orthorhombic osmium ditelluride (No. 58), element: Te / r²SCAN+rVV10, harmonic / single-axis r.m.s. atomic displacement √⟨u²⟩ of Te at T = 298 K (r2SCAN with van der Waals correction) 0.057 Å